When tetragonal MoIr in P4/mmm, no. 123 is calculated with MACE-MPA-0 (machine-learned potential), the unit cell volume is 30.02 Å³ and the number of atoms in the cell is 2.
We ran r2SCAN+rVV10 on NiTi2N3 in P-3m1 and found that its unit cell volume (Z = 1) is 55.74 Å³ and its volume per atom is 9.290 Å³.